{"compound": "CoGa3", "space_group": "P42/mnm, no. 136", "method": "r2SCAN", "unit cell volume [Å³]": 244.5, "number of formula units Z": 4}
{"compound": "MnTi2GeO6", "space_group": "R-3, no. 148", "method": "r²SCAN+U", "unit cell volume (hexagonal axes, 60 atoms) [Å³]": 774.6}
{"compound": "CuGaS2", "space_group": "P4/mmm, no. 123", "method": "PBEsol", "unit cell volume [Å³]": 61.67, "number of formula units Z": 1}
{"compound": "AuHgCd", "space_group": "I4mm", "method": "r²SCAN+rVV10", "unit cell volume (Z = 2) [Å³]": 119.6}
{"compound": "SrCaS2", "space_group": "P4/mmm", "method": "HSE06", "unit cell volume [Å³]": 101.9, "number of formula units Z": 1}
{"compound": "cubic perovskite CsMgCl3", "space_group": "Pm-3m", "method": "r2SCAN", "unit cell volume (Z = 1) [Å³]": 131.0, "volume per atom [Å³]": 26.20}
{"compound": "Zr2S3Te", "space_group": "P3m1, no. 156", "method": "BEEF-vdW", "unit cell volume [Å³]": 160.5, "number of formula units Z": 1, "volume per atom [Å³]": 26.75}
{"compound": "KLuHf2Se6", "space_group": "Amm2, no. 38", "method": "PBEsol", "unit cell volume [Å³]": 557.2, "number of formula units Z": 2}
{"compound": "TiPtTe4", "space_group": "P2/m, no. 10", "method": "r²SCAN+D3(BJ)", "unit cell volume (6 atoms) [Å³]": 161.0}
{"compound": "K2NiBr5", "space_group": "I4mm", "method": "PBEsol", "unit cell volume (Z = 2) [Å³]": 489.8, "volume per atom [Å³]": 30.61}
{"compound": "Ru11Si5", "space_group": "Pm-3m, no. 221", "method": "HSE06", "unit cell volume (16 atoms) [Å³]": 207.7, "volume per atom [Å³]": 12.98}
{"compound": "ScIn7N8", "space_group": "Cm, no. 8", "method": "r2SCAN", "unit cell volume [Å³]": 493.8, "number of formula units Z": 2}
{"compound": "kalsilite (KAlSiO4)", "space_group": "P63, no. 173", "method": "SevenNet-l3i5 (machine-learned potential)", "unit cell volume (Z = 2) [Å³]": 209.9}
{"compound": "Rb4Pd2Se3S", "space_group": "Cm, no. 8", "method": "MACE-MPA-0 (machine-learned potential)", "unit cell volume [Å³]": 596.2, "number of atoms in the cell": 20}
{"compound": "SnGe2As3", "space_group": "Cm, no. 8", "method": "rVV10", "unit cell volume [Å³]": 628.1, "number of formula units Z": 4}
{"compound": "Co3Ru4Cu5", "space_group": "P3m1, no. 156", "method": "SevenNet-0 (machine-learned potential)", "unit cell volume (12 atoms) [Å³]": 150.4, "volume per atom [Å³]": 12.53}